r²SCAN+rVV10 run on Ga₄GeSb₂Te (I4̄2m, #121) finished: quadrupole coupling size (Ge) = 5.42 MHz, highest NQR line (Ge) = 0.903 MHz, field gradient Vzz (Sb) = 1.35 ×10²¹ V/m², field gradient's asymmetry (Sb) = 0.00, quadrupole coupling size (Sb) = 17.7 MHz, highest NQR line (Sb) = 5.32 MHz
r²SCAN run on Ba₃Ag₂Zn₉ (Immm, #71) finished: colour CIELAB (L*) = 79, colour CIELAB (a*) = 1, colour CIELAB (b*) = 0.00, colour CIELAB (C*) = 1
HSE06 + SOC run on chalcopyrite copper aluminum ditelluride, p-type transport finished: highest power factor over relaxation time (with a coefficient of at least 100 microvolt per K, 600 K) = 19 ×10¹⁰ W/(m K² s)
HSE06 run on Cu2ZnHfSe4 (I-42m) finished: calculated band gap = 2.0 eV
r²SCAN+U run on SrW₂O₆ (C2/m, #12) finished: bulk modulus = 98 GPa
r²SCAN run on molybdenum disilicide on top of silicon(001), with segregated Hf finished: interface energy = 1.46 J/m²
r²SCAN with HSE06 band edges run on ScVO₄ (scandium vanadate) (Cmcm, #63), Zr-for-Sc substitution (Zr_Sc) (remark: further charges may be stable) finished: unpaired electrons (charge +1) = 0.00, unpaired electrons (charge 0) = 1
r²SCAN + SOC run on Mo₂FeGaN (P4/mmm, #123) finished: orbital moments (spins along c, Mo) = 0.003 μB, orbital moments (spins along c, Fe) = 0.055 μB